Computed values

| compound | symmetry | method | result |
|---|---|---|---|
| trigonal Co3PtNi2 | P3m1 | PBEsol | unit cell volume 68.73 Å³; number of formula units Z 1 |
| rhombohedral BaSrPCl | R3m | PET-OMat-S (machine-learned potential) | unit cell volume (hexagonal axes) 401.0 Å³; number of formula units Z 3 |
| orthorhombic CdHg4STe4 | Imm2 | r2SCANh | unit cell volume (20 atoms) 659.9 Å³ |
| Ni2Si | Pnma | revPBE+D3 | unit cell volume (12 atoms) 125.0 Å³; volume per atom 10.42 Å³ |
| tetragonal Zr3SnO8 | I-42m | r2SCAN | unit cell volume (Z = 2) 273.6 Å³ |
| trigonal Ni3Si2O5(OH)4 | P31m | r2SCAN+U+rVV10 | unit cell volume (18 atoms) 174.1 Å³ |
| tetragonal NbNi2Al3 | P4/mmm | GAM | unit cell volume 80.99 Å³; number of formula units Z 1 |
| RaFe2S3 | Amm2 | r2SCAN | unit cell volume (24 atoms) 558.7 Å³ |